compound & symmetry & case & expt. & functional & remark & result \\
\hline
amorphous Ge14Si36S50 (at.%) & - & - & - & r²SCAN+rVV10 & a learned potential made the glass; this method failed its lab check; its conductivities tend to be low & thermal conductivity at 100 K from Allen-Feldman theory 0.202 W/m-K; thermal conductivity at 150 K from Allen-Feldman theory 0.235 W/m-K; thermal conductivity at 200 K from Allen-Feldman theory 0.253 W/m-K; thermal conductivity at 250 K from Allen-Feldman theory 0.265 W/m-K; thermal conductivity at 400 K from Allen-Feldman theory 0.280 W/m-K; thermal conductivity at 500 K from Allen-Feldman theory 0.284 W/m-K \\
AgCsHfTe3 & P2_1/m & - & - & r²SCAN+rVV10 & - & formation energy relative to the convex hull 0.0 meV/atom; cohesive energy 3.96 eV/atom; density ρ 6.59 g cm⁻³; formation enthalpy with spin-orbit coupling -0.925 eV/atom \\
CoInO5Sr2 & Cmc2_1 & - & - & HSE & - & theoretical minimum direct energy gap 3.35 eV \\
Sc on an InAlAs2(001) substrate & - & - & - & r²SCAN with HSE06 band edges & this method failed a lab check: a barrier's change between two contacts on one III–V crystal; this method failed a lab check: a barrier's change between two nitrides or other such compounds on Si or Ge & Schottky barrier to the conduction band 0.425 eV; Schottky barrier to the valence band 0.935 eV \\
Zn2SiO4 & I-42m & - & - & GGA-PBEsol & - & lowest zone-center optical phonon frequency (negative if imaginary) 138.2 1/cm; orientationally averaged electronic relative permittivity εr,∞ 3.288; mean κ_lat (T = 300 K) 18.36 W/m-K; in-plane (⊥ c) lattice thermal conductivity at room temperature 15.97 W/m-K; phonon thermal conductivity along the c-axis at room temperature 23.15 W/m-K; average lattice thermal conductivity of the isotopically pure crystal at room temperature 19.18 W/m-K \\
MgUB2O7 & Pbcm & - & - & r²SCAN + spin-orbit coupling & - & valence-band spin-splitting energy 0.00 meV; valence-band spin-splitting coefficient α 0.00 eV Å; conduction-band spin splitting 0.00 meV; spin-splitting parameter α of the conduction band 0.00 eV Å \\
cuprite Cu2O & - & Cu vacancy (V(Cu)) & - & HSE & the host may rearrange around v_Cu(0) & total magnetic moment in charge state 0 1 μ_B \\
B2Ga5InN8 & R3m & - & - & r²SCAN & - & electron effective mass m* 0.27 mₑ \\
Al2AsSb & I-42d & - & - & r²SCAN+rVV10 & - & specific heat (300 K) 0.358 J/(g K) \\
N2ZnZr & Pmc2_1 & - & - & r²SCAN & - & E_form -1.1 eV/atom \\
O8RbTaV2 & Pnma & - & - & r²SCAN shifted to the HSE06 gap & - & photon energy at which the direct absorption coefficient reaches 1 μm⁻¹ 4.45 eV; theoretical optical absorption onset relative to Eg 0.13 eV; photon energy at which the direct absorption coefficient reaches 10 μm⁻¹ 4.55 eV; direct-transition absorption coefficient α(589 nm) 0.00 per μm; theoretical maximum power conversion efficiency of a 0.5 μm thick solar cell from direct absorption 0.0 % \\
Hf3TiZn2 & P4mm & - & - & r²SCAN & - & electric field gradient Vzz at Ti 0.27 ×10²¹ V/m²; (Vxx − Vyy)/Vzz at the Ti site 0.00; abs(CQ) for Ti 1.63 MHz; maximum titanium nuclear quadrupole resonance (NQR) frequency 0.349 MHz \\
W76P24 glass (at.%) & - & - & - & r²SCAN & a learned potential made the glass & density ρ 15.9 g cm⁻³ \\
AuS3ScSr & P2_1/m & - & - & r²SCAN & - & E_form -1.7 eV/atom \\
MnPd6V & P4/mmm & - & - & r²SCAN & - & cell volume per atom 15 Å3/atom \\
HfRh4SnZn2 & P4/mmm & - & - & r²SCAN & - & mean atoms-in-molecules (AIM) basin volume for Hf 12.1 Å^3; mean atoms-in-molecules (AIM) basin volume for Rh 17.5 Å^3; mean atoms-in-molecules (AIM) basin volume for Zn 11.4 Å^3; mean atoms-in-molecules (AIM) basin volume for Sn 14.9 Å^3 \\
Cl4La3O4Pu & Pmm2 & - & - & r²SCAN & - & Nv at room temperature 8.2e+20 cm⁻³; ΔE to next VB (same spin) 0.05 eV; energy distance to the opposite-spin VBM 2.78 eV \\
AsGe3Ir4Sr2 & P-4m2 & - & - & r²SCAN & - & shear modulus 49.2 GPa; E-modulus 132 GPa; lateral contraction ratio ν 0.34; density ρ 10.9 g cm⁻³; bulk modulus −V(∂P/∂V) 137 GPa; elastic anisotropy (universal index) 0.14 \\
CY2 & P6_3/mmc & - & CY2 (R-3m): band gap 0 eV (metallic, no gap) & AM05 & - & theoretical band gap Eg 0.0 eV \\
chalcopyrite Sb2SiZn & - & temp. 300 K & - & r²SCAN+rVV10 & - & phonon thermal conductivity in the a direction inside one 100 nm grain 7.3 W/m-K; intragranular κ_lat along the b axis (grain size 100 nm) 7.3 W/m-K; c-axis lattice thermal conductivity of a single 100 nm grain 5.8 W/m-K \\
Ba16CoMo8O48Sc7 & Fmmm & - & - & r²SCAN+U & - & density ρ 6.21 g cm⁻³; signed distance to the hull of all other phases (positive above) -1 meV/atom \\
AuBaGa & P2_13 & - & - & r²SCAN & - & σ_abs/V for a small spherical nanoparticle in water at λ = 400–700 nm 20 μm²/μm³; σ_abs/V for a small spherical nanoparticle in water at λ = 700–1350 nm 5.2 μm²/μm³ \\
gamma-O2Te & - & O-site S (S(O)), Wyckoff position 4a at (0.17, 0.25, 0.22), chemical potentials most favourable to the defect & - & r²SCAN with HSE06 band edges & further charges may be stable & defect formation enthalpy with the Fermi energy at midgap 1.75 eV \\
Mg2NiO6Sb & P2_1/m & - & - & r²SCAN+U shifted to the HSE06 gap & - & principal refractive index at 589 nm (22° from a) 2.01; refractive index n for 589 nm light polarised at 27° to the c axis 2.81; refractive index nb at 589 nm 3.36 \\